Simulation summary

crystal & space group & functional & unit cell volume (8 atoms) [Å³] \\
\hline
tetragonal ZrGa₂Al & I4̄m2, #119 & SCAN+rVV10 & 135.9 \\